Simulation summary

Within r²SCAN+rVV10, BaCuCmTe₃ in Cmcm is found to have an electron DOS mass mde of 0.65 m₀, a conduction band effective density of states Nc at 300 K of 1.3e+19 cm^-3, a splitting between the lowest CB and the next like-spin CB of 0.50 eV, a valence-band hole effective mass of 0.53 m₀, a valence-band density-of-states effective mass of 0.65 m₀ and a NV (300 K) of 1.3e+19 cm^-3.

Nd₂PrK₃S₆ in C2/m was studied in r²SCAN+rVV10, where its electron DOS mass mde equals 1.4 m₀, its conduction band effective density of states Nc at 300 K equals 4e+19 cm^-3, its energy offset of the second conduction band from the first equals 0.44 eV, its valence-band hole effective mass equals 0.96 m₀, its valence-band density-of-states effective mass equals 1.7 m₀ and its NV (300 K) equals 5.6e+19 cm^-3.

Within r²SCAN+U+rVV10, TiCsBr₄ in C2/c is found to have an electron DOS mass mde of 11 m₀, a conduction band effective density of states Nc at 300 K of 9.4e+20 cm^-3, a splitting between the lowest CB and the next like-spin CB of 0.00 eV, an energy separation to the opposite-spin conduction band minimum of 0.66 eV, a valence-band hole effective mass of 5.6 m₀ and a valence-band density-of-states effective mass of 7.6 m₀.

C₅H₄BrNO in Pna2₁ was studied in r²SCAN+rVV10, where its electron DOS mass mde equals 6.9 m₀, its conduction band effective density of states Nc at 300 K equals 4.5e+20 cm^-3, its energy offset of the second conduction band from the first equals 0.00 eV, its valence-band hole effective mass equals 28 m₀, its valence-band density-of-states effective mass equals 25 m₀ and its NV (300 K) equals 3.1e+21 cm^-3.

Within r2SCAN, BiLiCs₂F₆ in Fm-3m is found to have an electron DOS mass mde of 2.7 m₀, a conduction band effective density of states Nc at 300 K of 1.1e+20 cm^-3, an energy offset of the second conduction band from the first of 0.00 eV, a valence-band hole effective mass of 3.4 m₀, a valence-band density-of-states effective mass of 9.7 m₀ and a NV (300 K) of 7.5e+20 cm^-3.

AlIn₂YS₆ in C2/c was studied in r²SCAN+rVV10, where its electron DOS mass mde equals 0.81 m₀, its conduction band effective density of states Nc at 300 K equals 1.8e+19 cm^-3, its energy offset of the second conduction band from the first equals 0.34 eV, its valence-band hole effective mass equals 1.2 m₀, its valence-band density-of-states effective mass equals 1.5 m₀ and its NV (300 K) equals 4.5e+19 cm^-3.

AlSrON in Pca2₁ was studied in r2SCAN, where its electron DOS mass mde equals 0.38 m₀, its conduction band effective density of states Nc at 300 K equals 5.8e+18 cm^-3, its energy offset of the second conduction band from the first equals 0.17 eV, its valence-band hole effective mass equals 2.2 m₀, its valence-band density-of-states effective mass equals 3.5 m₀ and its NV (300 K) equals 1.6e+20 cm^-3.

C₈H₆ClNO in P2₁/c was studied in r²SCAN+rVV10, where its electron DOS mass mde equals 4.5 m₀, its conduction band effective density of states Nc at 300 K equals 2.4e+20 cm^-3, its energy offset of the second conduction band from the first equals 0.00 eV, its valence-band hole effective mass equals 4.3 m₀, its valence-band density-of-states effective mass equals 5.4 m₀ and its NV (300 K) equals 3.2e+20 cm^-3.

Within r2SCAN, K₂HBO₂ in Cmc2₁ is found to have an electron DOS mass mde of 4.0 m₀, a conduction band effective density of states Nc at 300 K of 2e+20 cm^-3, an energy offset of the second conduction band from the first of 0.00 eV, a valence-band hole effective mass of 6.2 m₀, a valence-band density-of-states effective mass of 9.2 m₀ and a NV (300 K) of 7e+20 cm^-3.

Within r2SCAN, SrZnOTe in Pnma is found to have an electron DOS mass mde of 0.23 m₀, a conduction band effective density of states Nc at 300 K of 2.8e+18 cm^-3, an energy offset of the second conduction band from the first of 0.69 eV, a valence-band hole effective mass of 0.45 m₀, a valence-band density-of-states effective mass of 0.77 m₀ and a NV (300 K) of 1.7e+19 cm^-3.

Within r2SCAN, Rb3YTa2O8 in P-3m1 is found to have an electron DOS mass mde of 0.50 m₀, a conduction band effective density of states Nc at 300 K of 8.8e+18 cm^-3, an energy offset of the second conduction band from the first of 0.17 eV, a valence-band hole effective mass of 4.5 m₀, a valence-band density-of-states effective mass of 9.5 m₀ and a NV (300 K) of 7.3e+20 cm^-3.

MnMg₃₀BaO₃₂ in P4/mmm was studied in r²SCAN+U, where its electron DOS mass mde equals 0.24 m₀, its conduction band effective density of states Nc at 300 K equals 2.9e+18 cm^-3, its splitting between the lowest CB and the next like-spin CB equals 1.23 eV, its energy separation to the opposite-spin conduction band minimum equals 0.06 eV, its valence-band hole effective mass equals 34 m₀ and its valence-band density-of-states effective mass equals 10 m₀.